CuPdF4 (P21/c) (calculated at 300 K) was studied in r2SCAN+rVV10, where its median speed (heat carriers along the worst direction) equals 1.2 km/s and its median lifetime (heat carriers along the worst direction) equals 6.6 ps.

Within r2SCAN+rVV10 with HSE06 band edges, cobalt incorporated on the zinc sublattice (Co_Zn) in Ag2ZnSiTe4 (I-4) is found to have a zero phonon line (hole capture at charge -1) of 1.05 eV, a relaxation energy (hole capture at charge -1) of 0.13 eV, a mean phonon energy (hole capture at charge -1) of 18 meV, a lower bound on the Huang Rhys factor (hole capture at charge -1) of 7.0, a classical barrier to nonradiative capture (hole capture at charge -1) of 1.69 eV and an emission peak if radiative (hole capture at charge -1) of 0.93 eV.

Within optB88-vdW, palladium incorporated on the rhodium sublattice (Pd_Rh) (site 1 of 2) in La8Rh5Co (I-4) (on 1 of 10 sublattice sites) is found to have a density of states within about 0.4 eV of the Fermi level of 0.586 states/eV per atom.

VFeSi2 (Immm) was studied in r²SCAN, where its states at the Fermi level per eV per atom of its element (V 3d) equals 0.87, its states at the Fermi level per eV per atom of its element (Fe 3d) equals 0.64 and its states at the Fermi level per eV per atom of its element (Si 3p) equals 0.089.

AlAsSiS (P3m1) was studied in r2SCAN+D3(BJ), where its lowest optical phonon at the zone centre (negative if imaginary) equals 85.46 cm⁻¹, its mean lattice thermal conductivity at 300 K equals 33.06 W/(m K), its lattice thermal conductivity across the c axis at 300 K equals 48.15 W/(m K), its lattice thermal conductivity along the c axis at 300 K equals 2.872 W/(m K) and its mean lattice thermal conductivity at 300 K with a single isotope of each element equals 33.40 W/(m K).

Within GGA-PBEsol, NiAu2In (P4/mmm) is found to have a bulk modulus of 155 GPa.

Within r²SCAN, 8H-SiC (under uniaxial strain of +1.5% in the [0001] direction) is found to have a lattice constant a of 3.075 Å, a lattice constant c of 20.43 Å, a density of 3.184 g/cm³, a mean distance to the nearest neighbour of 1.888 Å, a shortest distance from C to its first shell of neighbours of 1.888 Å and a longest distance from C to its first shell of neighbours of 1.915 Å. Measurements on unstrained SiC (8H, P63mc) find a = 3.078, c = 20.108 Å. Measurements on unstrained SiC (phase not stated) find a density of 3.21 g/cm³ (pore-free).

NaH3Se2O6 (P21/c) was studied in r²SCAN, where its field gradient Vzz (Na) equals -1.39 ×10²¹ V/m², its field gradient's asymmetry (Na) equals 0.92, its quadrupole coupling size (Na) equals 3.51 MHz, its highest NQR line (Na) equals 1.99 MHz, its field gradient Vzz (Se) equals -37.0 ×10²¹ V/m² and its field gradient's asymmetry (Se) equals 0.28.

C24H32CoN10O10 (P-1) was studied in r2SCAN+rVV10, where its magnetisation equals 0.051 T.

AgCuSn2S4 (Fmm2) was studied in r²SCAN, where its states at Fermi level with spin-orbit coupling equals 0.13 per eV per atom.

BaTaP2 (R-3m) was studied in HSE, where its volume equals 22 Å³ per atom.

Within MS-PBEl, Zr3CuAu2Ga3Sn3 (P-1) ((010) plane strained biaxially by -2%) is found to have a density of states within about 0.4 eV of the Fermi level of 0.406 states/eV per atom.

NaO2I (C2/c) was studied in GGA-PBEsol, where its bulk modulus equals 32 GPa.

Within r²SCAN, TiPd4Sn (C2/m) is found to have a computed band gap with spin-orbit coupling of 0.00 eV.

Within GGA-PBEsol, Cu2CdTiS2Se2 (Fmm2) is found to have an electron effective mass of 0.81 electron masses.

Within GGA-PBEsol, In3PtAu2 (P4/mmm) is found to have a formation energy of -0.2 eV per atom.